Calculated properties

compound & space group & case & theory & remark & result & expt. \\
\hline
N incorporated on the As sublattice at the AlAs-on-GaAs(001) interface & - & incorporated dose: 1.56x10^14 at/cm2 & HSE06 hybrid DFT & - & energy for As-site substitution in the GaAs interior with respect to the main interfacial site 1.21 eV; energy for As-site substitution in the second AlAs atomic layer with respect to the main interfacial site 0.00 eV; energy for As-site substitution in the AlAs interior with respect to the main interfacial site 0.02 eV & - \\
CuNiO$_2$ & P6$_3$/mmc, No. 194 & - & r²SCAN+U & - & unscreened free-carrier plasma energy ħω_p 3.09 eV; minimum unscreened plasma energy over polarizations 2.80 eV; ħω of the lowest plasmon 1.45 eV; optical transparency window width ΔE above the plasmon 0.00 eV; −ε′/ε″ (633 nm) 0.08; solar absorptance at zero transmittance 62 % & - \\
DyPtSb & F-43m & Te on Sb's site & DD-RSH-CAM & further charges may be stable; 4f levels left out & (+1/0) level relative to the valence band maximum 0.68 eV; (+1/0) level's depth below the conduction band minimum 0.00 eV & - \\
La$_2$MoO$_{12}$Te$_3$ & Pnma, No. 62 & Te-site Bi (Bi$_{\mathrm{Te}}$) (6-fold site), 1 out of 12 & r2SCAN meta-GGA & - & substitution energy 1.18 eV & - \\
AlGaNi & Pnma, No. 62 & - & r2SCAN meta-GGA & - & calculated bandgap energy 0.00 eV & - \\
L10 MnPd & - & ε$_{biax}$ = +1% in the (001) plane & DFT (PBEsol) & - & density of states within about 0.4 eV of the Fermi energy 0.509 states/eV per atom; highest phonon frequency at q = 0 for the cell used in the calculation 222.7 cm^-1; largest local magnetic moment (spin contribution) 3.745 μB; E$_{strained}$ − E$_{unstrained}$ 1.320 meV per atom; avg. in-plane stress (+ = tension) 1.520 GPa & unstrained MnPd (CuAuI type, P4/mmm): ordered moment 4.4 μB (for Mn, 298 K, neutron diffraction) \\
BiZrRuO6 & P312 & temperature: 300 & Boltzmann equation in PBEsol & without scattering by spins & directionally averaged lattice thermal conductivity κ$_l$ at 300 K from the phonon BTE with PBEsol force constants 3.02 W/mK; PBEsol Boltzmann-transport lattice thermal conductivity κ$_l$ along the lowest-κ direction at 300 K 2.84 W/mK; κ$_L$,max/κ$_L$,min at 300 K from the PBEsol phonon BTE 1.10 & - \\
F$_6$MgRuTl & Cm, No. 8 & - & r2SCAN meta-GGA & - & θ$_{CW}$ 9.9 K & - \\
chalcopyrite AgGaTe$_2$ (110) covered by monoclinic TaSb$_2$ (20$\bar{1}$) & - & - & r²SCAN+rVV10 & this method failed a lab check: work of separation & W$_{sep}$ 0.72 J/m2 & - \\
BaHBrCl & Pm & - & r2SCAN meta-GGA & - & mean atomic volume 27.2 Å3/atom & - \\
rhombohedral NaBiO$_3$ (0001) covered by monoclinic Pd$_7$Se$_2$ (100) & - & - & r²SCAN+rVV10 & this method failed a lab check: work of separation & W$_{sep}$ 0.720 J/m2 & - \\
Ba$_4$O$_8$SbY & Cmmm, No. 65 & valence-band holes & HSE06 + SOC & The holes are so heavy that they may hop rather than move in bands, which the calculation assumes & thermopower S with 1e+18 carriers/cm³ at 900 K 843 μV/K; thermopower S with 1e+19 carriers/cm³ at 900 K 645 μV/K; thermopower S with 1e+20 carriers/cm³ at 900 K 447 μV/K; thermopower S with 1e+21 carriers/cm³ at 900 K 257 μV/K & - \\
Zr4Zn2S & C2/m & - & r2SCAN meta-GGA & - & principal component of the electric field gradient at the zinc site -1.85 ×10²¹ V/m²; EFG asymmetry parameter η at the Zn site 0.76; absolute value of eQV_zz/h at the zinc nucleus 5.44 MHz; highest Zn NQR frequency 1.50 MHz; principal component of the electric field gradient at the sulfur site 0.51 ×10²¹ V/m²; EFG asymmetry parameter η at the S site 0.78 & - \\
Br$_6$NpTlV & P$\bar{3}$1c, No. 163 & - & r²SCAN+U+rVV10 & - & calculated direct band gap 1.92 eV; bandgap calculated with spin–orbit coupling (SOC) 1.74 eV & - \\
Cu7GaAl4 & P-1 & - & r2SCAN meta-GGA & - & Al 3p PDOS per atom integrated over occupied states 2.6; centre of gravity of the occupied Al 3p states with respect to the Fermi energy -4.52 eV & - \\
K$_2$RuONCl$_5$ (potassium pentachloronitrosylruthenate(II)) & Pnma, No. 62 & - & r2SCAN meta-GGA & - & mean K Bader volume 22.5 Å^3; mean Ru Bader volume 12.5 Å^3; mean O Bader volume 14.8 Å^3; mean N Bader volume 11.1 Å^3; mean Cl Bader volume 31.3 Å^3 & - \\
IKMoO$_6$ & P2$_1$/c, No. 14 & - & r²SCAN shifted to the HSE06 gap & - & static refractive index n(0) 2.01; electronic dielectric constant 4.04; RI at 589 nm 2.07; long-wavelength refractive-index anisotropy 0.063; refractive-index anisotropy at 589 nm 0.076; Abbe's number 22 & - \\
Gd & Cmme & - & r2SCAN meta-GGA & - & absorption cross section per unit volume of a small sphere in water from 400 to 700 nm 24 μm²/μm³; absorption cross section per unit volume of a small sphere in water from 700 to 1350 nm 6.2 μm²/μm³ & - \\
Ni$_2$Te$_3$Ti & P2$_1$/m, No. 11 & Ti-site Zr (Zr$_{\mathrm{Ti}}$), 1 out of 4 & r²SCAN+rVV10+SOC & - & density of states within about 0.4 eV of the Fermi energy 0.758 states/eV per atom & - \\
Al$_2$Co$_2$Pt$_2$TaTi & Pmm2, No. 25 & superlattice period 1 + 1 & WC & doubtful: it includes the strain energy of another functional's geometry & ΔH$_f$ -0.56 eV/atom & - \\
InSe (0001) (P6$_3$/mmc) covered by hcp Er (0001) & - & - & r²SCAN+rVV10 & - & shortest interatomic distance across the interface 2.63 Å; interface dipole potential -1.93 eV & - \\
Li$_4$PaS$_4$ & C2/m, No. 12 & - & r2SCAN meta-GGA & - & ΔH$_f$ -1.65 eV/atom & - \\
CdCr$_2$Te$_4$ & Fd$\bar{3}$m, No. 227 & - & r2SCAN meta-GGA & - & strain at ultimate tensile strength (UTS) 28 %; [100] ideal tensile strength 8.45 GPa & - \\
Pt2Al & Pmma & +3% biaxial strain in the (001) plane & DFT (PBEsol) & - & calculated bandgap energy 0.00 eV & - \\